First-principles data

Formula  Space group  Functional  Result
titanium monoselenide (TiSe)  Pnma  r²SCAN  convex hull distance ΔE_hull 13 meV/atom; cohesive energy E_c 4.87 eV/atom; density of states at the Fermi energy 0.25 per eV per atom; γ_bare 1.18 mJ/(mol K²); crystallographic density D_x 5.99 g cm⁻³
AgIrO4  P-1  r²SCAN  convex hull distance ΔE_hull 93 meV/atom; cohesive energy E_c 4.02 eV/atom; density of states at the Fermi energy 0.28 per eV per atom; γ_bare 3.90 mJ/(mol K²); crystallographic density D_x 8.03 g cm⁻³; E_form (SOC) -0.478 eV/atom
Ba2Pt3NbO12  C2  r²SCAN  convex hull distance ΔE_hull 103 meV/atom; cohesive energy E_c 5.01 eV/atom; density of states at the Fermi energy 0.19 per eV per atom; γ_bare 8.1 mJ/(mol K²); crystallographic density D_x 7.27 g cm⁻³; E_form (SOC) -1.606 eV/atom
Pd2Y6N  P21/c  r²SCAN  convex hull distance ΔE_hull 25 meV/atom; cohesive energy E_c 5.02 eV/atom; density of states at the Fermi energy 0.94 per eV per atom; γ_bare 19.89 mJ/(mol K²); crystallographic density D_x 5.79 g cm⁻³
PaS2  P-62m  r²SCAN  convex hull distance ΔE_hull 0.0 meV/atom; cohesive energy E_c 6.01 eV/atom; density of states at the Fermi energy 0.31 per eV per atom; γ_bare 2.16 mJ/(mol K²); crystallographic density D_x 7.84 g cm⁻³; E_form (SOC) -1.921 eV/atom
Ga2Ni2Mg  P4/mbm  r²SCAN  convex hull distance ΔE_hull 70 meV/atom; cohesive energy E_c 3.66 eV/atom; density of states at the Fermi energy 0.28 per eV per atom; γ_bare 3.30 mJ/(mol K²); crystallographic density D_x 6.93 g cm⁻³
Zn3Ni2Zr2  C2/m  r²SCAN  convex hull distance ΔE_hull 0.0 meV/atom; cohesive energy E_c 4.00 eV/atom; density of states at the Fermi energy 0.58 per eV per atom; γ_bare 9.52 mJ/(mol K²); crystallographic density D_x 7.75 g cm⁻³
Ir2AgO6  P-31m  r²SCAN  convex hull distance ΔE_hull 54 meV/atom; cohesive energy E_c 4.43 eV/atom; density of states at the Fermi energy 0.45 per eV per atom; γ_bare 9.63 mJ/(mol K²); crystallographic density D_x 8.97 g cm⁻³; E_form (SOC) -0.658 eV/atom